MgMn3O7 [R-3, No. 148]
functional: r²SCAN+U and HSE06
static relative permittivity: 12.0

Mg2Al3Sn [R-3m, No. 166]
functional: DFT (r2SCAN)
ρ × λ (worst axis): 10.4 ×10⁻¹⁶ Ω m²

WO3 [Cc, No. 9]
functional: PBE0
calculated band-gap energy: 5.14 eV
measured: WO3 (P21/c): band gap 2.8 eV (approximate)

Sr6Mg2In [Fmmm]
functional: DFT (r2SCAN)
net spin moment: 0.03 μ_B/atom

pyrochlore Bi2Ru2O7(100) on tetragonal TaP(001)
functional: r²SCAN+rVV10
shortest film–substrate distance: 1.87 Å

La2B8O15 [P2/c], at 600 K
functional: DFT (r2SCAN)
median free path of the heat carriers: 3.6 nm
median speed of heat-carrying phonons: 2.6 km/s
median relaxation time τ of the heat carriers: 1.8 ps

Ti6CO3N2 (001) surface [C2/m, No. 12], terminated by a half-occupied layer of N, with Ti, O, Ti and N beneath
functional: DFT (r2SCAN)
WF: 3.66 eV

spinel HgCr2S4
functional: DFT (r2SCAN)
spin moment per Cr atom: 2.81 μ_B
measured: ordered moment 2.71 μB (for Cr, 4.2 K)

Na3Hg2 [P42/mnm]
functional: DFT (r2SCAN)
R(450 nm): 39 %
R(550 nm): 73 %
R(633 nm): 76 %
R(650 nm): 76 %

Ca3YLu2Co6 [Cmmm, No. 65]
functional: DFT (PBEsol)
remark: without LO-TO splitting
highest-frequency Γ mode without LO–TO splitting: 229 1/cm

AgAsS2 [P2_1/c, No. 14]
functional: r²SCAN+rVV10 shifted to the HSE06 gap
calculated absorption edge offset above Eg: 0.36 eV
E_onset (direct absorption, α = 10/μm): 2.91 eV
optical absorption coefficient for vertical transitions at a wavelength of 589 nm: 1.6 per μm
ideal solar cell efficiency for a 0.5 μm thick absorber with direct absorption only: 20.2 %

Zr3IrC [Cmcm, No. 63]
functional: DFT (r2SCAN)
imaginary part of the dielectric constant due to interband transitions at 0.5 eV: 77
imaginary part of the dielectric constant due to interband transitions at 0.75 eV: 45
imaginary part of the dielectric constant due to interband transitions at 1 eV: 36
imaginary part of the dielectric constant due to interband transitions at 1.25 eV: 32
imaginary part of the dielectric constant due to interband transitions at 1.5 eV: 26
imaginary part of the dielectric constant due to interband transitions at 2 eV: 20

AgCu9 [P4/mmm], (101) surface, 5.1 Å film
functional: SevenNet-l3i5 (machine-learned potential)
surface energy γ: 1.39 J m-2

largely disordered AgSr on amorphous HfO2 with 4.5 O/nm² between them
functional: DFT (r2SCAN)
remark: a learned potential made the glass
work function of the metal surface exposed by separating the interface: 2.861 eV

SbF3 [Imm2, No. 44]
functional: r²SCAN+rVV10 shifted to the HSE06 gap
RI at 589 nm (along a): 1.76
index of refraction along b at a wavelength of 589 nm: 1.73
refractive index nc at 589 nm: 1.64
measured: SbF3 (Ama2): refractive index 1.574 (at 589 nm, least principal value), refractive index 1.62 (at 589 nm, middle principal value)

Mg3Zn4Si2 [P-62m, No. 189]
functional: DFT (r2SCAN)
cell volume per atom: 16.6 Å³/atom